First-principles data

According to r2SCAN, ordered Nb3In0.75Ga0.25 [Pmmm, no. 47] has a wavelength (dip in reflectance) of 490 nm and a reflectance (dip in reflectance) of 53 %.

According to SevenNet-0 (machine-learned potential), TiNbGa6 [P4/mmm] has a lowest optical phonon at the zone centre (negative if imaginary) of 53.51 cm⁻¹.

At the r2SCAN level, Ni3RuB2 [C2/m, no. 12] shows an interband ε2 (0.5 eV) of 103, an interband ε2 (0.75 eV) of 65, an interband ε2 (1 eV) of 54, an interband ε2 (1.25 eV) of 41, an interband ε2 (1.5 eV) of 31 and an interband ε2 (2 eV) of 16.

According to r2SCAN, Cu2HgSnSe3S [Cm, no. 8] has a field gradient Vzz (S) of 9.00 ×10²¹ V/m², a field gradient's asymmetry (S) of 0.52, a quadrupole coupling size (S) of 15.1 MHz and a highest NQR line (S) of 7.88 MHz.

According to r2SCAN, ZnBe2Te3 [Cc] has a highest polar longitudinal frequency of 475 cm-1.

According to HSE06, NiAs-type NbS [P63/mmc, no. 194] has a density of states within about 0.4 eV of the Fermi level of 0.510 states/eV per atom.

According to r2SCAN, PbHg2ZnSe4 [R3m, no. 160] has a mean electron mass of 0.10 electron masses.

At the HSE06 level, Rh2InSn3 [Fmm2] shows a computed band gap of 0.00 eV.

At the HSE06 with spin–orbit coupling level, hole carriers in tetragonal TlSe shows a Seebeck coefficient at 300 K (doping 1e+18 per cm³) of 386 μV/K, a Seebeck coefficient at 300 K (doping 1e+19 per cm³) of 197 μV/K and a Seebeck coefficient at 300 K (doping 1e+20 per cm³) of 60 μV/K.

At the r2SCAN level, Ca3In2 [P42/mnm, no. 136] shows a magnetisation of 0.032 T and a spin polarisation at Fermi level of 35 %.

At the r2SCAN level, CaScZnGa [F-43m] shows a permittivity at 633 nm (ε1) of 0.28 and a permittivity at 633 nm (ε2) of 20.

At the r2SCAN+U level, MgNiO2 [Imma, no. 74] (remark: without scattering by spins) shows a lattice thermal conductivity along a at 300 K by the Boltzmann equation in r2SCAN+U of 38.48 W/(m K), a lattice thermal conductivity along b at 300 K by the Boltzmann equation in r2SCAN+U of 38.34 W/(m K), a lattice thermal conductivity along c at 300 K by the Boltzmann equation in r2SCAN+U of 35.48 W/(m K), a lattice thermal conductivity in its best direction at 300 K by the Boltzmann equation in r2SCAN+U of 38.48 W/(m K) and a mean lattice thermal conductivity with one isotope of each element at 300 K by the Boltzmann equation in r2SCAN+U of 38.39 W/(m K).

At the r2SCAN level, Li2RuF6 [P42/mnm, no. 136] shows a gap slope with pressure of -4.9 meV/GPa, a computed gap slope with log volume of 0.28 eV, a computed least direct gap slope with log volume of 0.13 eV, a log moment slope with log volume of 0.03 and a hydrostatic bulk modulus of 56.3 GPa.

According to SevenNet-0 (machine-learned potential), MoPtNi2 [I-4m2] (remark: doubtful: it relaxed to a cell whose proportions differ from the given one's by over 8%) has a lowest optical phonon at the zone centre (negative if imaginary) of 123.1 cm⁻¹.

According to r2SCAN with spin–orbit coupling, La2CrSi2 [C2/m, no. 12] has an orbital moments (spins along b, Cr) of -0.032 μB.

At the r2SCAN+rVV10 level, AuSBr [P21/c, no. 14] shows a mean Bader charge (Au) of 0.46 e, a mean Bader charge (S) of -0.16 e and a mean Bader charge (Br) of -0.30 e.

At the r2SCAN level, Na3LiNp2S6 [C2/m, no. 12] shows an electron mass (along b) of 5.2 m_e and an electron mass (along a) of 13 m_e.

According to PET-MAD-S 1.6 (machine-learned potential), TlPS2Se2 [P1] has a lowest optical phonon at the zone centre (negative if imaginary) of 55.21 cm⁻¹.

At the HSE06 with spin–orbit coupling level, electrons in RbNbB2O6 [Pmn21] shows a highest power factor over relaxation time (with a coefficient of at least 100 microvolt per K, 300 K) of 8.1 ×10¹⁰ W/(m K² s).

According to r2SCAN, Nb2VIr [Ama2, no. 40] has an elastic constant (C11) of 447 GPa, an elastic constant (C12) of 130 GPa, an elastic constant (C13) of 133 GPa, an elastic constant (C22) of 377 GPa, an elastic constant (C23) of 202 GPa and an elastic constant (C33) of 379 GPa.

According to r2SCAN, AgPdMoO5 [C2/c] has a nearest neighbours (Mo–O) of 1.76 Å, a nearest neighbours (Pd–O) of 1.90 Å and a nearest neighbours (Ag–O) of 2.19 Å.

According to r2SCAN, ε-VO(PO4) [Cc, no. 9] (at a temperature of 300 K) has a median speed (heat carriers along the best direction) of 3.2 km/s and a median lifetime (heat carriers along the best direction) of 7.7 ps.

At the r2SCAN level, Gd2OSe2 [Pnma, no. 62] (at a temperature of 600 K) shows a lattice thermal conductivity of 1.5 W/(m K), an isotopically pure lattice thermal conductivity of 1.5 W/(m K), a lattice thermal conductivity in 100 nm grains of 1.2 W/(m K), a lattice thermal diffusivity of 0.83 mm²/s, an isochoric heat capacity of 1.78 MJ/(m³ K) and a heat capacity weighted anharmonic linewidth percent of frequency of 3.3.

At the r2SCAN level, CaPdO3 [Imma, no. 74] shows a distance to the next valence band of 0.32 eV.